HSE06 + spin-orbit coupling run on YTeO3(NO3) (space group Cmce), negative charge carriers (e⁻) (remark: The electrons are so heavy that they may hop rather than move in bands, which the calculation assumes) finished: (PF/τ)_max (300 K) = 5.6 ×10¹⁰ W/(m K² s), (PF/τ)_max (600 K) = 5.8 ×10¹⁰ W/(m K² s), (PF/τ)_max (900 K) = 5.6 ×10¹⁰ W/(m K² s)
r2SCAN run on TiV3W4 (space group Pmmm) finished: density of states at the Fermi level = 1.03 per eV per atom
r2SCAN+U and HSE06 run on Ba2Mn(BO3)2 (space group C2/m) finished: ion-clamped dielectric constant = 3.30, ionic contribution to the dielectric constant = 9.18, optical index n = 1.82, birefringence δ = 0.108, optical reflectivity at photon energies below E_g = 0.084, α_el = 14.8 Å³ per formula unit
HSE06 run on AgZn2AlS4 (space group I-42m), (110) surface, ending in S over 2 Zn, from the bulk band edges finished: surface electron affinity = 3.82 eV